Computed values

bct In(001) on a tetragonal PdSe(100) substrate by r²SCAN+rVV10 (remark: this method failed a lab check: work of separation) -> work of interfacial separation 1.54 J m⁻²
Zn7NiO8 [R3m], temperature: 300 by r²SCAN+U (remark: without scattering by spins) -> maximum directional κ_L at 300 K from the r2SCAN+U phonon Boltzmann transport equation 3.60 W/m-K, average κ_L at 300 K without isotope scattering (r2SCAN+U, phonon BTE) 3.66 W/m-K, a-axis lattice thermal conductivity κ_lat at 300 K (r2SCAN+U, phonon BTE) 3.60 W/m-K, lattice thermal conductivity along the b axis at 300 K (BTE, r2SCAN+U) 3.60 W/m-K, phonon thermal conductivity in the c direction at 300 K from the BTE with r2SCAN+U force constants 3.46 W/m-K
scheelite-type CaZnF₄, Ca on the Zn site by r²SCAN with HSE06 band edges -> ZPL energy for electron capture by the +1 charge state 6.01 eV, relaxation energy for electron capture in charge state +1 2.84 eV, mean phonon energy of the q → q − 1 electron-capture transition with q = +1 53 meV, lower bound on the Huang–Rhys factor S for electron capture in charge state +1 53.3, classical barrier height E_b for radiationless electron capture at defect charge +1 0.88 eV, luminescence band maximum for radiative capture of an electron by the defect with charge +1 3.17 eV
hexagonal Na₂TaNbTe₄ [P-6m2] by r²SCAN+rVV10 -> formation energy per atom -0.70 eV/atom
triclinic C₁₂H₁₅NOS [P-1] by r²SCAN+rVV10 -> mean C Bader volume 9.8 Å^3, mean H Bader volume 6.1 Å^3, mean O Bader volume 17.3 Å^3, mean N Bader volume 12.5 Å^3, mean S Bader volume 25.1 Å^3
Fe6IrSi [R-3m], on the lattice of Fe6IrGa by DFT-PBEsol -> magnetization M 1.77 μ_B/atom
Y5InAl2 [I4/mcm] by DFT (r2SCAN) -> magnetization M 0.17 μ_B/atom
Rb2LiAlH6 [Fm-3m] by DFT (r2SCAN) -> threshold energy for strong absorption (10 per micrometer) 5.389 eV, reflectivity at 589 nm 9.598 %, refractive index n (λ = 589 nm) 1.898, absorption index k at 589 nm 0.000, refractive index n (λ = 193 nm) 2.354, absorption index k at 193 nm 1.672
V₂.₂₅Cr₀.₇₅S₄ [C2/m], randomly mixed alloy by DFT (r2SCAN) -> mean abs. μ_spin in V spheres 1.80 μ_B, mean abs. μ_spin in Cr spheres 2.69 μ_B
cubic CrAu₃ [Pm-3m], -1% biaxial strain in the (001) plane by DFT (LDA) -> average volume per atom 16.0 Å³ per atom
full-Heusler Rh₂MnPb by DFT (r2SCAN) -> modulus of the Rh atomic spin moment with SO coupling 0.47 μ_B, modulus of the Mn atomic spin moment with SO coupling 4.08 μ_B, net μ_spin (SOC) 5.02 μB per formula unit
La3NOS2 [C2/m], +0.75% shear strain between [100] and [010] by DFT (r2SCAN) -> E_strain 0.149 meV atom⁻¹, shear stress τ 0.318 GPa
rhombohedral YScAs₂ [R-3m] by DFT-PBEsol -> bulk modulus B_0 88 GPa
ZnPb2Br5Cl [Cm] by hybrid DFT (HSE06) -> calculated smallest direct gap 4.132 eV
tetragonal Hf₂Pd₂InBi [I-42d] by DFT (r2SCAN) -> first-neighbor distance r(Hf–Pd) 2.72 angstrom, first-neighbor distance r(Pd–In) 2.76 angstrom, first-neighbor distance r(Pd–Bi) 2.78 angstrom
hexagonal ZrAsH [P-6m2] by DFT (r2SCAN) -> average volume per atom 13.9 Å³ per atom